Calculated properties

[PBE] FeCuCo2Mn2Ni2 (space group P4mm, no. 99): conventional cell volume = 93.55 Å³, number of formula units Z = 1
[r²SCAN+rVV10] KAcTe2 (space group P63/mmc): unit-cell volume (8 atoms) = 328.8 Å³
[r²SCAN+U] FeMo3O6 (space group Iba2, no. 45): unit cell volume (Z = 8) = 959.2 Å³, volume per atom = 11.99 Å³
[r²SCAN] HfNi12Ga3 (space group P4/mmm, no. 123): unit cell volume (Z = 1) = 183.2 Å³, volume per atom = 11.45 Å³
[HSE06] MgHg3S2Te2 (space group R3m): unit cell volume (hexagonal axes) = 721.5 Å³, number of atoms in the cell = 24, volume per atom = 30.06 Å³
[r²SCAN] beta-In2Se3 (space group R-3m): conventional cell volume (hexagonal axes, 15 atoms) = 397.7 Å³, volume per atom = 26.51 Å³
[r²SCAN] RbPrO2 (space group R-3m, no. 166): volume of the conventional unit cell (hexagonal axes) = 231.4 Å³, number of atoms in the cell = 12
[r²SCAN+rVV10] pyrochlore Lu2Sn2O7: conventional cell volume = 1084 Å³, number of formula units Z = 8, volume per atom = 12.32 Å³
[r²SCAN] HfV2Mn (space group Immm, no. 71): unit cell volume = 115.8 Å³, number of formula units Z = 2
[HISS] LaRu2Si2B (space group P4/mmm): cell volume = 91.59 Å³, number of atoms in the cell = 6, volume per atom = 15.27 Å³
[rev-vdW-DF2] Na3Ba2Cu2 (space group R-3m, no. 166): cell volume (hexagonal axes) = 799.7 Å³, number of formula units Z = 3, volume per atom = 38.08 Å³
[r²SCAN] SrTi2O5 (space group C2, no. 5): conventional cell volume (48 atoms) = 586.6 Å³